Formula	Space group	Functional	Result
Ag2InBS4	I-4	r2SCAN	static permittivity 9.9
Y3ZnIn3Ge2 (yttrium zinc indium germanide)	P-62m	r2SCAN	field gradient Vzz (In) -5.07 ×10²¹ V/m²; field gradient's asymmetry (In) 0.50; quadrupole coupling size (In) 94.7 MHz; highest NQR line (In) 15.5 MHz; field gradient Vzz (Ge) -9.97 ×10²¹ V/m²; field gradient's asymmetry (Ge) 0.00
Ta-Tc compound TaTc	Pm-3m	r2SCAN	density 14.52 g/cm³; energy above competing phases -181 meV/atom; cohesive energy 7.69 eV/atom; states at Fermi level 0.21 per eV per atom
NbSCl2	C2	PBE0	calculated band gap 2.51 eV